Calculated properties

[DFT (r2SCAN)] W2RuIr9 intermetallic [P4/mmm]: calculated band-gap energy = 0.00 eV
[DFT (PBEsol)] Sc2IrGa intermetallic [Fm-3m]: calculated band-gap energy = 0.00 eV
[hybrid DFT (HSE06)] Na2Sr3Br8 (sodium strontium bromide) [C2/m]: calculated band-gap energy = 5.54 eV
[hybrid DFT (HSE06)] PtAu2Ga2Sn2 intermetallic [C2/m]: calculated band-gap energy = 0.00 eV
[MS1] SiSSe [Cc], on the lattice of GeSSe: calculated band-gap energy = 3.43 eV
[rev-vdW-DF2] HfTi2S4Se2 [Cm], cell parameters taken from Ti2PtS4Se2: calculated band-gap energy = 0.00 eV
[hybrid DFT (HSE06)] CdGaTaO5 (cadmium gallium tantalum oxide) [C2/c]: calculated band-gap energy = 4.14 eV
[HSEsol] ordered Cd0.75Hg0.25S0.25Te0.75 [R3m]: calculated band-gap energy = 0.00 eV